Within DFT (r2SCAN), Zn₂SnSiO₆ (No. 146) is found to have a computed direct band gap of 2.830 eV.
InGa3P4 (Pm) was studied in evGW0@r2SCAN, where its computed direct band gap equals 2.067 eV.
Within B1WC, Na4Y2ScInSe8 (C2/m) is found to have a computed direct band gap of 1.355 eV.
YGaO2S (P4mm) was studied in DFT (r2SCAN), where its computed direct band gap equals 2.537 eV.
HfW₂O₈ (No. 164) (biaxially strained by +2% in the (0001) plane) was studied in HSE06+D3(BJ), where its computed direct band gap equals 5.125 eV.
Within SCAN0, BeCd₂Se₂Te (No. 156) (using the BeZn₂Se₂Te cell parameters) is found to have a computed direct band gap of 3.328 eV.
BaCaBi₂O₄I₂ (No. 38) (biaxially strained by +1% in the (001) plane) was studied in DFT-LDA, where its computed direct band gap equals 2.973 eV.
Within hybrid DFT (HSE06), Rb₂InSbI₆ (No. 146) (under 1 GPa) is found to have a computed direct band gap of 0.684 eV.
Within PBEsol+D3(BJ), AlB₂N₃ (No. 119) (biaxially strained by +2.25% in the (110) plane) is found to have a computed direct band gap of 3.507 eV.
TlIBr₆ (No. 2) was studied in hybrid DFT (HSE06), where its computed direct band gap equals 2.693 eV.
a Be₂CdSe₃(010) slab (No. 43) (11.6 Å thick film) was studied in HSEsol, where its computed direct band gap equals 3.261 eV.
Within B1WC, wurtzite MgTe (biaxially strained by +3% in the (0001) plane) is found to have a computed direct band gap of 2.993 eV, an E_strained − E_unstrained of 11.33 meV/atom and a ⟨σ∥⟩ (tension positive) of 1.725 GPa. Measurements on unstrained MgTe (β, wurtzite, P63mc) find a band gap of 3.49 eV (direct).
LiZn₂ScO₄ (No. 121) (using the LiZn₂AlO₄ cell parameters) was studied in DD-RSH-CAM, where its computed direct band gap equals 6.588 eV.
Within SOGGA, RbMgAgTe₂ (No. 119) is found to have a computed direct band gap of 1.520 eV.
Within DD-r2SCANH, SiH₃I (No. 31) (under 1.5 GPa) is found to have a computed direct band gap of 5.348 eV.
BaMg2Bi2 (I4/mmm) was studied in hybrid DFT (HSE06), where its computed direct band gap equals 0.904 eV.
Within HSEsol, C₇H₇N₅O₂S (No. 2) (under 1.5 GPa) is found to have a computed direct band gap of 4.744 eV.
Within WC, Cd₃SbBr₃ (No. 6) is found to have a computed direct band gap of 0.640 eV.
Within HSE12, CCl₃F₃Si (No. 12) (under 3 GPa) is found to have a computed direct band gap of 8.206 eV.
Within HISS, BaSrAsI (R3m) (on the lattice of BaSrSbI) is found to have a computed direct band gap of 2.429 eV.
chalcopyrite ZnSiSb₂ (biaxially strained by -0.5% in the (100) plane) was studied in GLLB-SC, where its computed direct band gap equals 1.055 eV.
Within DFT (r2SCAN), ZrPtO₄ (No. 109) is found to have a computed direct band gap of 1.501 eV.
Within r2SCAN+SOC, Sn₄SSe₂Te (No. 160) (using the Pb₄SSe₂Te cell parameters) is found to have a computed direct band gap of 0.323 eV.
Within PBEsol+D3(BJ), CdSiN₂ (No. 122) (under 4 GPa) is found to have a computed direct band gap of 2.368 eV.